Compound, Symmetry, Functional, Result
thorium osmium platinum silicide (Th2OsPt3Si4), "P-4m2, tetragonal", DFT-r2SCAN, average Th Bader charge 1.92 e; average Os Bader charge -1.23 e; average Pt Bader charge -1.93 e; average Si Bader charge 0.79 e
yttrium gallium nitride (Y3GaN), "Cmcm, orthorhombic", DFT-r2SCAN, average Y Bader charge 1.41 e; average Ga Bader charge -2.19 e; average N Bader charge -2.05 e